{"compound": "Ga₂In₂Ba", "space_group": "I4/mmm", "system": "+2.4% biaxial strain in the (110) plane", "method": "r2SCAN meta-GGA", "strain normal to the (110) plane [%]": -1.409}
{"compound": "Fe₄PdCo₂", "space_group": "I4mm", "system": "+1.6% biaxial strain in the (110) plane", "method": "r2SCAN meta-GGA", "strain normal to the (110) plane [%]": -1.404}